Ru2VGe (P4/mmm) by r2SCAN meta-GGA => real part of the dielectric constant at a wavelength of 633 nm 22, imaginary part of the relative permittivity at 633 nm 31
Hf2NiAl3 (R-3m), (02-21) face by RPA, on RPBE's structures => RPA adsorption energy of CO -1.56 eV
Cd2GeSiAs4 (I-4), at 3 GPa by PET-OMat-S (machine-learned potential) => cell volume per atom 24 Å³/atom
Fe2O(CO3)2 (P321) by r²SCAN+U => magnetic moment per atom 0.0 μB/atom
Sc3CoAs2 (Pnma) by r2SCAN meta-GGA => shortest Co–As bond length 2.37 Å, shortest Sc–Co bond length 2.55 Å
BaTiO3 (C2/c) by HSE06 hybrid DFT => calculated min. direct gap 4.98 eV, calculated band gap in the presence of spin-orbit coupling 4.86 eV [measured: BaTiO3 (tetragonal, P4mm): smallest direct gap = 3.13 eV (single crystal, 298 K, from k^2 extrapolation, optical absorption edge), band gap = 3.3 eV]
Rb4Th2(P2Se6)3 (P-1), Sb substitutional on Se, site 2i at 0.11 0.27 0.83 by r²SCAN+rVV10 with HSE06 band edges => ZPL (h⁺ capture at q = -1) 1.27 eV, reorganisation energy λ for hole capture by a centre of charge -1 0.35 eV, average phonon energy ⟨ħω⟩ for hole trapping at a defect of charge -1 18 meV, S (Huang–Rhys, lower bound) for h⁺ capture at q = -1 19.7, classical energy barrier for hole capture by multiphonon emission at charge -1 0.60 eV, PL band maximum ħω_max for radiative capture of a VBM hole in charge state -1 0.92 eV
C4H4Ag2O4S (P21/c) by r²SCAN+rVV10 => convex hull distance ΔE_hull 204 meV per atom, cohesion energy 4.59 eV per atom, ρ 3.75 g cm⁻³
interface between Mg and SiGe(100) by r2SCAN meta-GGA => areal energy density of the interface 0.41 J/m2
KAs2F7 (P21/c) by r²SCAN+rVV10 => cell volume per atom 15 Å³/atom
cubic BaSnO3(100)/orthorhombic BaTiO3(100) by r²SCAN+rVV10 with HSE06 band edges => barrier height for holes going from BaSnO3 to BaTiO3 -0.383 eV, barrier height for electrons going from BaTiO3 to BaSnO3 -1.31 eV
ZrCuSiP (P4/nmm) by r2SCAN meta-GGA => average Zr vibrational frequency ωav 187 cm^-1, average Cu vibrational frequency ωav 153 cm^-1, average Si vibrational frequency ωav 293 cm^-1, average P vibrational frequency ωav 294 cm^-1